Within r2SCAN meta-GGA, orthorhombic Al₆Mn is found to have a Drude plasma frequency of 3.08 eV, a Fermi velocity v_F (rms) of 4.31 ×10⁵ m/s, an electrical resistivity times electron MFP of 24.3 ×10⁻¹⁶ Ω m², an ω_p,min of 2.78 eV, a highest plasma frequency ω_p in any direction of 3.53 eV and a figure of merit ρλ along the optimal transport axis of 19.9 ×10⁻¹⁶ Ω m².